Task: estimate the WC result for Fe3CoB2 (space group Fmm2, no. 42).
Answer: magnetic moment 6.35 μB per formula unit

Task: estimate the DFT-LDA result for PtCo2PdNi4 (space group P-4m2, no. 115) (remark: another spin order may be lower).
Answer: magnetic moment 6.78 μB/formula unit

Task: estimate the MGGAC result for SrCo2PAs (space group I4mm, no. 107).
Answer: magnetic moment 1.17 μB per formula unit

Q: What does SCAN give for Cu4Al4TeS7 (space group Pm, no. 6)?
A: The magnetic moment is 0.00 μB per formula unit.

Q: What does DFT (PBEsol) give for Ti3Al6Ge (space group Cmmm, no. 65)?
A: The magnetic moment is 0.00 μB per formula unit.

Q: What does r²SCAN+rVV10 give for Ba2SiSe3S (space group P21)?
A: The magnetic moment is 0.00 μB per formula unit.

Q: What does DFT-LDA give for FeCo7 (space group P4/mmm)?
A: The net magnetic moment is 13.30 μB/formula unit.

Q: What does r2SCAN meta-GGA give for RbSc3Ti2N6 (space group P-3m1, no. 164)?
A: The total spin moment per formula unit is 0.00 μB.

Q: What does r2SCAN meta-GGA give for L21 FeCo2Ge?
A: The total magnetic moment per formula unit is 6.0 μB.

Task: estimate the DFT (PBE) result for TaOs (space group P4/nmm, no. 129).
Answer: magnetic moment per formula unit 0.00 μB

Q: What does r2SCAN meta-GGA give for Tb3PSe2 (space group Immm, no. 71) (remark: 4f moments left out)?
A: The total magnetic moment per formula unit is 0.00 μB.

Task: estimate the optB86b-vdW result for FeNiGe (space group P63/mmc) (remark: other calculations of this phase find no net moment).
Answer: total spin moment 2.17 μB per formula unit

Q: What does r2SCAN meta-GGA give for Y4NS2 (space group R-3m, no. 166)?
A: The total spin moment is 0.00 μB/formula unit.

Task: estimate the r2SCAN meta-GGA result for RbMnInF6 (space group Imma).
Answer: total spin moment 0.00 μB per formula unit

Q: What does DFT (PBEsol) give for AgMnI4 (space group C2) (remark: not the ground state)?
A: The total magnetic moment is 0.00 μB per formula unit.

Task: estimate the r²SCAN+rVV10 result for HgZn2 (space group Cmcm, no. 63).
Answer: total magnetic moment per formula unit 0.00 μB

Task: estimate the r²SCAN+U result for CaUF6 (space group P31m, no. 157) (remark: the magnetic order is undecided).
Answer: total magnetic moment per formula unit 2.0 μB

Q: What does r2SCAN meta-GGA give for LiPdIn4 (space group Pmma, no. 51)?
A: The net moment per formula unit is 0.00 μB.

Task: estimate the r²SCAN+rVV10 result for La24AcAs23 (space group I4/mmm) (remark: the magnetic order is undecided).
Answer: net magnetic moment 2.99 μB/formula unit

Q: What does DFT (PBE) give for Hf3Ti6Os4Co (space group P63/mmc, no. 194)?
A: The net moment per formula unit is 0.00 μB.

Task: estimate the r²SCAN+U result for NaMn2O4 (space group Pnma, no. 62).
Answer: magnetic moment per formula unit 7.0 μB

Task: estimate the r²SCAN+rVV10 result for CeB (space group Cmcm, no. 63).
Answer: magnetic moment per formula unit 0.00 μB

Q: What does r²SCANh give for GaIrWO6 (space group P42nm, no. 102)?
A: The net moment per formula unit is 0.00 μB.

Q: What does vdW-DF3-opt2 give for antifluorite Li2Se (space group Fm-3m)?
A: The total magnetic moment is 0.00 μB/formula unit.